Calculated properties

| compound | space group | theory | result |
|---|---|---|---|
| ZrMnGa5 | No. 123 | r²SCAN | conventional cell volume (7 atoms) 116.3 Å³; volume per atom 16.62 Å³ |
| CdY3Al2 | No. 123 | HSE06 | unit-cell volume 145.6 Å³; number of atoms in the cell 6; volume per atom 24.27 Å³ |
| W4Al3B4 | No. 71 | r²SCAN+rVV10 | unit-cell volume 247.9 Å³; number of formula units Z 2; volume per atom 11.27 Å³ |
| C5H6O4 | No. 2 | r²SCAN+rVV10 | volume of the conventional unit cell 268.8 Å³; number of atoms in the cell 30 |